We ran r2SCAN meta-GGA on Nb<sub>2</sub>Mn<sub>3</sub>Ir [P6<sub>3</sub>/mmc, hexagonal] and found that its 4d orbital population per Nb atom (occupied states) is 4.3, its normalized first moment of the occupied Nb 4d projected density of states about E<sub>F</sub> is -2.14 eV, its 3d orbital population per Mn atom (occupied states) is 5.7, its normalized first moment of the occupied Mn 3d projected density of states about E<sub>F</sub> is -2.89 eV, its 5d orbital population per Ir atom (occupied states) is 7.9 and its normalized first moment of the occupied Ir 5d projected density of states about E<sub>F</sub> is -3.74 eV.

When HgP2 [P63/mmc] is calculated with optB86b-vdW, the volume per atom is 22.7 A^3/atom.

We ran r2SCAN+rVV10 shifted to the HSE06 gap on BaAg<sub>4</sub>Br<sub>6</sub> [I-42m, tetragonal] and found that its n<sub>⊥c</sub> (λ = 589 nm) is 2.01 and its c-axis refractive index at 589 nm is 2.08.

We ran r2SCAN meta-GGA on Ni4Ge3Si [P21/m] and found that its average linear thermal expansivity at T = 300 K is 11.7 ppm/°C, its thermal expansivity due to electrons is 0.1 ppm/°C, its Grüneisen parameter γ at 300 K is 1.78, its isochoric temperature derivative of pressure at 300 K is 5.2 MPa/K and its volumetric expansion from zero-point vibrations relative to the static lattice is 0.55 % of volume.